Calculated properties

* NaNp₂F₈ [C2/m, No. 12]: r2SCAN+U principal component of the electric field gradient at the sodium site -1.15 ×10²¹ V/m², EFG asymmetry parameter η at the Na site 0.59, Na quadrupolar coupling magnitude 2.89 MHz, highest pure quadrupole resonance frequency of sodium 1.53 MHz
* CHKN₄O [P2₁/c, No. 14]: r2SCAN+rVV10 principal component of the electric field gradient at the oxygen site 13.1 ×10²¹ V/m², EFG asymmetry parameter η at the O site 0.74, O quadrupolar coupling magnitude 8.10 MHz, highest pure quadrupole resonance frequency of oxygen 2.24 MHz, principal component of the electric field gradient at the hydrogen site 2.11 ×10²¹ V/m², EFG asymmetry parameter η at the H site 0.26
* Y₄Mo₂Ga₃C₃ [C2/c, No. 15]: DFT (r2SCAN) principal component of the electric field gradient at the molybdenum site 7.47 ×10²¹ V/m², EFG asymmetry parameter η at the Mo site 0.75, Mo quadrupolar coupling magnitude 3.97 MHz, highest pure quadrupole resonance frequency of molybdenum 1.09 MHz
* Hf₃Zr₃TiN₈ [R3̄m, No. 166]: DFT (r2SCAN) principal component of the electric field gradient at the hafnium site -4.63 ×10²¹ V/m², EFG asymmetry parameter η at the Hf site 0.93, Hf quadrupolar coupling magnitude 377 MHz, highest pure quadrupole resonance frequency of hafnium 73.3 MHz, principal component of the electric field gradient at the zirconium site -2.03 ×10²¹ V/m², EFG asymmetry parameter η at the Zr site 0.58
* K₂MgAu₄S₄ [Ibam, No. 72]: DFT (r2SCAN) principal component of the electric field gradient at the potassium site 0.70 ×10²¹ V/m², EFG asymmetry parameter η at the K site 0.55, K quadrupolar coupling magnitude 1.02 MHz, highest pure quadrupole resonance frequency of potassium 0.533 MHz, principal component of the electric field gradient at the magnesium site -1.26 ×10²¹ V/m², EFG asymmetry parameter η at the Mg site 0.92
* CsAgOsCl₆ [C2, No. 5]: r2SCAN+rVV10 principal component of the electric field gradient at the cesium site -5.84 ×10²¹ V/m², EFG asymmetry parameter η at the Cs site 0.64, Cs quadrupolar coupling magnitude 0.484 MHz, highest pure quadrupole resonance frequency of cesium 0.099 MHz, principal component of the electric field gradient at the silver site -4.91 ×10²¹ V/m², EFG asymmetry parameter η at the Ag site 0.14
* VSb₄O₁₂ [P1, No. 1]: r2SCAN+U principal component of the electric field gradient at the vanadium site 5.15 ×10²¹ V/m², EFG asymmetry parameter η at the V site 0.37, V quadrupolar coupling magnitude 6.48 MHz, highest pure quadrupole resonance frequency of vanadium 1.37 MHz
* YPdAg₂ [Cmcm, No. 63]: DFT (r2SCAN) principal component of the electric field gradient at the yttrium site 5.57 ×10²¹ V/m², EFG asymmetry parameter η at the Y site 0.34, principal component of the electric field gradient at the palladium site 10.9 ×10²¹ V/m², EFG asymmetry parameter η at the Pd site 0.35, Pd quadrupolar coupling magnitude 174 MHz, highest pure quadrupole resonance frequency of palladium 51.0 MHz